Simulation summary

Compound; Symmetry; Functional; Atomic volume [Å³/atom]
ZnSnBi2; Fm-3m; PBEsol; 26
double perovskite NaLa2TaO6; -; r²SCAN+rVV10; 14